| Formula | Symmetry | Method | Result |
|---|---|---|---|
| monoclinic KLiGaI3 | No. 11 | r²SCAN+rVV10 | nearest-neighbour bond length d(Li–I) 2.70 angstrom; nearest-neighbour bond length d(Ga–I) 3.07 angstrom; nearest-neighbour bond length d(K–I) 3.49 angstrom |
| tetragonal KTl3F6 | No. 87 | DFT (r2SCAN) | nearest-neighbour bond length d(Tl–F) 2.17 angstrom; nearest-neighbour bond length d(K–F) 2.53 angstrom |
| monoclinic UTiBr6 | No. 12 | r²SCAN+U+rVV10 | nearest-neighbour bond length d(Ti–Br) 2.66 angstrom; nearest-neighbour bond length d(U–Br) 2.80 angstrom |
| cubic Cs2RbScF6 | No. 225 | DFT (r2SCAN) | nearest-neighbour bond length d(Sc–F) 2.02 angstrom; nearest-neighbour bond length d(Rb–F) 2.67 angstrom; nearest-neighbour bond length d(Cs–F) 3.33 angstrom |